When LaYIrZn [F-43m] is calculated with r²SCAN, the ΔH$_f$ is -0.56 eV atom⁻¹.

When PtS2 [R-3m] is calculated with r2SCAN+rVV10, the ΔH$_f$ is -0.43 eV atom⁻¹. In experiments on PtS2 (P-3m1), the formation enthalpy is -108.8 kJ/mol.